compound	symmetry	functional	result
rhombohedral AgLuH2F2	#160	PBE+D3(BJ)	conventional cell volume (hexagonal axes, 18 atoms) 253.0 Å³
C15 Au2Na	-	DFT (PBE)	volume of the conventional unit cell 508.0 Å³; number of formula units Z 8